Co1 W7 (Im-3m, cubic) by PBE (remark: another spin order may be lower) -> magnetic moment per formula unit 1.71 μB
MnHf4N5 (I4/m) by r²SCAN -> total magnetic moment 0.00 μB/formula unit
FeNi3Ga2 (P-3m1) by r²SCAN -> total moment μ_tot 0.00 μB per formula unit
NaCrO2 (sodium chromite) (C2/m, monoclinic) by mBJ -> magnetic moment 0.00 μB/formula unit